DFT results

Within MACE-MPA-0+D3(BJ) (machine-learned potential), NaLiH6PtO6 [#143] is found to have a unit cell volume (Z = 1) of 123.8 Å³ and a volume per atom of 8.250 Å³. Within r2SCAN, Ti2Co3RhIn2 [#115] is found to have a unit cell volume (Z = 1) of 116.1 Å³. Within r2SCAN, GeSi5 [#156] is found to have a unit cell volume (12 atoms) of 245.9 Å³ and a volume per atom of 20.49 Å³. Within WC, HgGaSe2 [#166] is found to have a unit cell volume (hexagonal axes, Z = 3) of 256.5 Å³. Lu3CuO5 [#6] was studied in r2SCAN, where its unit cell volume equals 1030 Å³, its number of atoms in the cell equals 72 and its volume per atom equals 14.31 Å³. Within rev-vdW-DF2, Lu3Ru2In [#63] is found to have a unit cell volume (Z = 4) of 481.4 Å³ and a volume per atom of 20.06 Å³. NiCuGe2 [#58] was studied in PET-OMat-S (machine-learned potential), where its unit cell volume equals 119.1 Å³, its number of atoms in the cell equals 8 and its volume per atom equals 14.89 Å³. Within MS2, HfSnO4 [#88] is found to have a unit cell volume of 267.4 Å³, a number of atoms in the cell of 24 and a volume per atom of 11.14 Å³. RbAg3S2 [#12] was studied in r2SCAN, where its unit cell volume equals 557.5 Å³, its number of formula units Z equals 4 and its volume per atom equals 23.23 Å³. K2AgGaF6 [#225] was studied in WC, where its unit cell volume (40 atoms) equals 621.0 Å³. Within r2SCAN, hexagonal close-packed Re is found to have a unit cell volume (2 atoms) of 29.40 Å³. MgPdNiIn [#216] was studied in LAK, where its unit cell volume equals 262.6 Å³ and its number of formula units Z equals 4. La2MnSb4 [P-4m2] was studied in r2SCAN+rVV10, where its unit cell volume (Z = 1) equals 203.7 Å³. Ba2RuSnO6 [P4/mmm] was studied in MACE-MPA-0 (machine-learned potential), where its unit cell volume equals 141.5 Å³ and its number of atoms in the cell equals 10. Within r2SCAN+rVV10, HgAu2I4 [#21] is found to have a unit cell volume (14 atoms) of 499.5 Å³ and a volume per atom of 35.68 Å³. Within HSE06+D3, LuCl3 [#59] is found to have a unit cell volume of 227.5 Å³, a number of atoms in the cell of 8 and a volume per atom of 28.44 Å³. Li3AgCl4 [R3m] was studied in TM, where its unit cell volume (hexagonal axes) equals 503.9 Å³ and its number of atoms in the cell equals 24. V2WRu5 [#55] was studied in r2SCAN, where its unit cell volume equals 224.2 Å³ and its number of atoms in the cell equals 16. TiMoNbIr [F-43m] was studied in r2SCAN, where its unit cell volume equals 250.0 Å³ and its number of formula units Z equals 4. As2S2Te [#109] was studied in MACE-MPA-0+D3(BJ) (machine-learned potential), where its unit cell volume (Z = 4) equals 525.7 Å³. Within r2SCAN, Mn3Ni9Ga4 [#221] is found to have a unit cell volume (Z = 1) of 188.5 Å³. CuSnO2 [#99] was studied in PBE+D3(BJ) (remark: doubtful), where its unit cell volume (4 atoms) equals 62.24 Å³ and its volume per atom equals 15.56 Å³. Within r2SCAN+SOC, Ti4CN3 [P-3m1] is found to have a unit cell volume (Z = 1) of 77.33 Å³. Rh12IrPt3 [#123] was studied in r2SCAN, where its unit cell volume equals 224.5 Å³, its number of atoms in the cell equals 16 and its volume per atom equals 14.03 Å³. Within r2SCAN+D4, PtSeI [#11] is found to have a unit cell volume of 346.8 Å³ and a number of formula units Z of 4. LuIr2Be2 [#139] was studied in r2SCAN, where its unit cell volume (Z = 2) equals 145.2 Å³. Hf3TiS4Se4 [#164] was studied in r2SCAN+D3(BJ), where its unit cell volume equals 274.4 Å³ and its number of formula units Z equals 1. Ni8Si [#139] was studied in PBEsol, where its unit cell volume equals 186.3 Å³ and its number of formula units Z equals 2. Sr4CdZnP4 [Pmm2] was studied in r2SCAN, where its unit cell volume equals 261.8 Å³, its number of formula units Z equals 1 and its volume per atom equals 26.18 Å³. Within PBEsol, CaAl4As4Se [#160] is found to have a unit cell volume (hexagonal axes) of 738.6 Å³ and a number of formula units Z of 3. BaCo2Ga3Al6 [P6/mmm] was studied in r2SCAN, where its unit cell volume (12 atoms) equals 212.0 Å³. Within rev-vdW-DF2, WS2 [#205] is found to have a unit cell volume of 205.1 Å³, a number of atoms in the cell of 12 and a volume per atom of 17.09 Å³.